r²SCAN predicts that MnGa2Al6 in P-62c has a unit cell volume (Z = 2) of 273.9 Å³.

GGA-PBEsol gives Hf3GeN in Cmcm a cell volume V of 315.3 Å³ and a number of formula units Z of 4.

GGA-PBEsol gives Pb2ZrSnO6 in Pm a volume of the conventional unit cell (Z = 1) of 141.5 Å³.

BEEF-vdW gives TiMo3S6Te2 in P3m1 a conventional cell volume of 258.3 Å³, a number of formula units Z of 1 and a volume per atom of 21.52 Å³.

r²SCAN+rVV10 gives Cs2LiInF6 in P-3m1 a cell volume V (10 atoms) of 177.2 Å³.

r²SCAN predicts that Y7B in Cmcm has a unit cell volume (64 atoms) of 1905 Å³.

r²SCAN+D3(BJ) predicts that C16H12N8Se2 in P-1 has a unit cell volume (38 atoms) of 399.0 Å³ and a volume per atom of 10.50 Å³.

GGA-PBEsol predicts that Y3Ru2Cd in P4/mmm has a cell volume V (6 atoms) of 126.2 Å³.

GGA-PBE gives Zr5Si3C in P63/mcm a volume of the conventional unit cell (Z = 2) of 311.9 Å³ and a volume per atom of 17.33 Å³.

r²SCAN+D3(BJ)-ATM predicts that ZrAgAl in I4mm has a volume of the conventional unit cell of 107.9 Å³ and a number of formula units Z of 2.

SevenNet-0+D3(BJ) (machine-learned potential) gives AgIO3 in R3m a unit-cell volume (hexagonal axes, Z = 3) of 246.5 Å³ and a volume per atom of 16.43 Å³.

r²SCAN gives CuSc2AsS2 in R3m a cell volume V (hexagonal axes, 18 atoms) of 341.1 Å³ and a volume per atom of 18.95 Å³.

GGA-PBE gives Ba3Hf3Al2O2 in P-4m2 a cell volume (Z = 1) of 238.6 Å³.

vdW-DF3-opt2 predicts that sodium niobium oxide in P4mm has a unit-cell volume of 62.62 Å³ and a number of atoms in the cell of 5.

r²SCAN+rVV10 predicts that Ca3Sc8Ga3S16 in R-3m has a volume of the unit cell (hexagonal axes, 90 atoms) of 1921 Å³.

PET-OMAD-S (machine-learned potential) predicts that hexagonal zinc telluride in P63mc has a unit cell volume (Z = 2) of 112.1 Å³.

GGA-PBEsol predicts that K2Li2CuPdS4 in Cm has a cell volume (Z = 2) of 421.3 Å³.

GGA-PBEsol gives HfTiSn2C4 in P3m1 a unit-cell volume of 121.1 Å³ and a number of formula units Z of 1.

r²SCAN gives FeCo4 in I4/m a unit-cell volume of 111.4 Å³, a number of atoms in the cell of 10 and a volume per atom of 11.14 Å³.

r²SCAN predicts that BaAuO2 in C2/m has a unit-cell volume (Z = 4) of 288.8 Å³.

r²SCAN+U predicts that MgMnO3 in Pnma has a unit-cell volume (20 atoms) of 182.0 Å³.

GGA-PBE predicts that Mn4CoBi2 in I4/mcm has a unit cell volume (28 atoms) of 521.6 Å³.

rev-vdW-DF2 predicts that cubic BaMoO3 has a volume of the unit cell (5 atoms) of 66.34 Å³ and a volume per atom of 13.27 Å³.

GGA-PBEsol predicts that NiGeO3 in R-3 has a unit-cell volume (hexagonal axes, 30 atoms) of 286.8 Å³.

optB88-vdW predicts that FeSi2 in P4/mmm has a unit-cell volume (3 atoms) of 38.46 Å³.

r²SCAN gives YV6S8 in P2/m a unit cell volume (15 atoms) of 264.4 Å³ and a volume per atom of 17.63 Å³.

PET-OMAD-S+D3(BJ) (machine-learned potential) gives bismuth telluride chloride in P63mc a unit cell volume of 180.9 Å³ and a number of formula units Z of 2.

HSE12 predicts that Sc3GeN in Pm-3m has a volume of the conventional unit cell of 81.40 Å³ and a number of atoms in the cell of 5.

r²SCAN predicts that Cs2PdPoO6 in P-3m1 has a unit cell volume of 202.4 Å³ and a number of atoms in the cell of 10.

vdW-DF gives AuAg in Pm-3m a unit cell volume (Z = 1) of 37.81 Å³ and a volume per atom of 18.91 Å³.

r²SCAN gives TaV3W4 in Pmmm a unit cell volume (Z = 1) of 120.4 Å³.

vdW-DF-cx predicts that HfSeTe in P2/m has a unit-cell volume of 162.2 Å³, a number of atoms in the cell of 6 and a volume per atom of 27.03 Å³.